Calculated properties

Compound, Space group, Functional, Result
Ce2 N6 Ta1 W1, P2_1/c, DFT (r2SCAN), orbital-resolved DOS at EF for Ce 5d (eV⁻¹ per Ce atom) 0.038; orbital-resolved DOS at EF for Ce 4f (eV⁻¹ per Ce atom) 1.36; orbital-resolved DOS at EF for Ta 5d (eV⁻¹ per Ta atom) 0.23; orbital-resolved DOS at EF for W 5d (eV⁻¹ per W atom) 0.38; orbital-resolved DOS at EF for N 2p (eV⁻¹ per N atom) 0.050
Ga12 Rh1 U4, Im-3m, DFT (r2SCAN), orbital-resolved DOS at EF for U 6d (eV⁻¹ per U atom) 0.24; orbital-resolved DOS at EF for U 5f (eV⁻¹ per U atom) 0.55; orbital-resolved DOS at EF for Rh 4d (eV⁻¹ per Rh atom) 0.19; orbital-resolved DOS at EF for Ga 4s (eV⁻¹ per Ga atom) 0.014; orbital-resolved DOS at EF for Ga 4p (eV⁻¹ per Ga atom) 0.094
B2 ScMg, Pm-3m, DFT (r2SCAN), orbital-resolved DOS at EF for Sc 3d (eV⁻¹ per Sc atom) 1.59
Ir5 Nb3, Cmmm, DFT (r2SCAN), orbital-resolved DOS at EF for Nb 4d (eV⁻¹ per Nb atom) 0.79; orbital-resolved DOS at EF for Ir 5d (eV⁻¹ per Ir atom) 0.42
Co5 Hf6 Ru1, Immm, DFT (r2SCAN), orbital-resolved DOS at EF for Hf 5d (eV⁻¹ per Hf atom) 0.49; orbital-resolved DOS at EF for Co 3d (eV⁻¹ per Co atom) 0.17; orbital-resolved DOS at EF for Ru 4d (eV⁻¹ per Ru atom) 0.17
NiPd3, P63/mmc, DFT (r2SCAN), orbital-resolved DOS at EF for Ni 3d (eV⁻¹ per Ni atom) 0.63; orbital-resolved DOS at EF for Pd 4d (eV⁻¹ per Pd atom) 0.80
SrAg2Zn2, I4/mmm, DFT (r2SCAN), orbital-resolved DOS at EF for Sr 4d (eV⁻¹ per Sr atom) 0.65; orbital-resolved DOS at EF for Ag 4d (eV⁻¹ per Ag atom) 0.037; orbital-resolved DOS at EF for Zn 3d (eV⁻¹ per Zn atom) 0.005
Au1 Mg4 Pd5, P4/mmm, DFT (r2SCAN), orbital-resolved DOS at EF for Pd 4d (eV⁻¹ per Pd atom) 0.16; orbital-resolved DOS at EF for Au 5d (eV⁻¹ per Au atom) 0.070
Y2BC, C2/m, r²SCAN+rVV10, orbital-resolved DOS at EF for Y 4d (eV⁻¹ per Y atom) 0.60; orbital-resolved DOS at EF for B 2p (eV⁻¹ per B atom) 0.14; orbital-resolved DOS at EF for C 2p (eV⁻¹ per C atom) 0.12
Mg3 Pd1 Sr1, P2_1/m, DFT (r2SCAN), orbital-resolved DOS at EF for Sr 4d (eV⁻¹ per Sr atom) 0.70; orbital-resolved DOS at EF for Pd 4d (eV⁻¹ per Pd atom) 0.11
Au4 Ba1 In1, C2/m, DFT (r2SCAN), orbital-resolved DOS at EF for Ba 5d (eV⁻¹ per Ba atom) 0.38; orbital-resolved DOS at EF for Au 5d (eV⁻¹ per Au atom) 0.064; orbital-resolved DOS at EF for In 5s (eV⁻¹ per In atom) 0.12; orbital-resolved DOS at EF for In 5p (eV⁻¹ per In atom) 0.40
Ba8 Bi5 Te1, I-4, r²SCAN+rVV10, orbital-resolved DOS at EF for Ba 5d (eV⁻¹ per Ba atom) 0.26; orbital-resolved DOS at EF for Bi 6s (eV⁻¹ per Bi atom) 0.005; orbital-resolved DOS at EF for Bi 6p (eV⁻¹ per Bi atom) 1.35; orbital-resolved DOS at EF for Te 5s (eV⁻¹ per Te atom) 0.006; orbital-resolved DOS at EF for Te 5p (eV⁻¹ per Te atom) 0.091
Ca2 Cu4 Ge1 Si1, P-3m1, DFT (r2SCAN), orbital-resolved DOS at EF for Ca 3d (eV⁻¹ per Ca atom) 0.35; orbital-resolved DOS at EF for Cu 3d (eV⁻¹ per Cu atom) 0.080; orbital-resolved DOS at EF for Ge 4s (eV⁻¹ per Ge atom) 0.029; orbital-resolved DOS at EF for Ge 4p (eV⁻¹ per Ge atom) 0.30; orbital-resolved DOS at EF for Si 3p (eV⁻¹ per Si atom) 0.32
As2 Sc1 Zr1, P4/mmm, DFT (r2SCAN), orbital-resolved DOS at EF for Sc 3d (eV⁻¹ per Sc atom) 0.45; orbital-resolved DOS at EF for Zr 4d (eV⁻¹ per Zr atom) 0.73; orbital-resolved DOS at EF for As 4s (eV⁻¹ per As atom) 0.005; orbital-resolved DOS at EF for As 4p (eV⁻¹ per As atom) 0.097
Fe7Co, Pmmm, DFT (r2SCAN), orbital-resolved DOS at EF for Fe 3d (eV⁻¹ per Fe atom) 0.57; orbital-resolved DOS at EF for Co 3d (eV⁻¹ per Co atom) 0.20
Ce1 La1 Si3, Cmcm, DFT (r2SCAN), orbital-resolved DOS at EF for La 5d (eV⁻¹ per La atom) 0.43; orbital-resolved DOS at EF for La 4f (eV⁻¹ per La atom) 0.13; orbital-resolved DOS at EF for Ce 5d (eV⁻¹ per Ce atom) 0.56; orbital-resolved DOS at EF for Ce 4f (eV⁻¹ per Ce atom) 0.65; orbital-resolved DOS at EF for Si 3p (eV⁻¹ per Si atom) 0.20